Calculated properties

When SrZn2F7 [Cmmm] is calculated with DFT-r2SCAN, the ⟨q_Bader⟩(Sr) is 1.76 e, the ⟨q_Bader⟩(Zn) is 1.64 e and the ⟨q_Bader⟩(F) is -0.72 e.
We ran r²SCAN+U+rVV10 on CuAsF5 [C2/c, No. 15] and found that its ⟨q_Bader⟩(Cu) is 1.46 e, its ⟨q_Bader⟩(As) is 2.09 e and its ⟨q_Bader⟩(F) is -0.71 e.
We ran DFT-r2SCAN on LiLaW2O8 [P-1, No. 2] and found that its ⟨q_Bader⟩(Li) is 0.91 e, its ⟨q_Bader⟩(La) is 2.31 e, its ⟨q_Bader⟩(W) is 3.08 e and its ⟨q_Bader⟩(O) is -1.17 e.
When Sr4Cu2Al3 [C2/m] is calculated with DFT-r2SCAN, the ⟨q_Bader⟩(Sr) is 1.03 e, the ⟨q_Bader⟩(Cu) is -1.65 e and the ⟨q_Bader⟩(Al) is -0.28 e.
We ran r²SCAN+rVV10 on Tm(OH)2Cl [Pnma, No. 62] and found that its ⟨q_Bader⟩(Tm) is 2.25 e, its ⟨q_Bader⟩(O) is -1.33 e, its ⟨q_Bader⟩(H) is 0.59 e and its ⟨q_Bader⟩(Cl) is -0.77 e.
We ran r²SCAN+rVV10 on K2Zr(C2O4)3·2H2O [C2/c, No. 15] and found that its ⟨q_Bader⟩(K) is 0.89 e, its ⟨q_Bader⟩(Zr) is 2.73 e, its ⟨q_Bader⟩(H) is 0.62 e, its ⟨q_Bader⟩(C) is 1.75 e and its ⟨q_Bader⟩(O) is -1.25 e.
When Heusler Ru2MnSn is calculated with DFT-r2SCAN, the ⟨q_Bader⟩(Ru) is -0.68 e, the ⟨q_Bader⟩(Mn) is 0.79 e and the ⟨q_Bader⟩(Sn) is 0.57 e.
We ran r²SCAN+rVV10 on C11H9N5O6 [P-1, No. 2] and found that its ⟨q_Bader⟩(C) is 0.48 e, its ⟨q_Bader⟩(H) is 0.27 e, its ⟨q_Bader⟩(O) is -0.74 e and its ⟨q_Bader⟩(N) is -0.64 e.
We ran DFT-r2SCAN on Li3Cr2TiSe6 [C2/m] and found that its ⟨q_Bader⟩(Li) is 0.90 e, its ⟨q_Bader⟩(Cr) is 1.29 e, its ⟨q_Bader⟩(Ti) is 1.64 e and its ⟨q_Bader⟩(Se) is -1.15 e.
When ScPdCuGa [F-43m, No. 216] is calculated with DFT-r2SCAN, the ⟨q_Bader⟩(Sc) is 1.58 e, the ⟨q_Bader⟩(Pd) is -1.10 e, the ⟨q_Bader⟩(Cu) is -0.45 e and the ⟨q_Bader⟩(Ga) is -0.03 e.
When Ti3TaC2N2 [R-3m, No. 166] is calculated with DFT-r2SCAN, the ⟨q_Bader⟩(Ti) is 1.84 e, the ⟨q_Bader⟩(Ta) is 2.00 e, the ⟨q_Bader⟩(C) is -1.95 e and the ⟨q_Bader⟩(N) is -1.81 e.
When La6TaO12 [R-3, No. 148] is calculated with DFT-r2SCAN, the ⟨q_Bader⟩(La) is 2.14 e, the ⟨q_Bader⟩(Ta) is 3.01 e and the ⟨q_Bader⟩(O) is -1.32 e.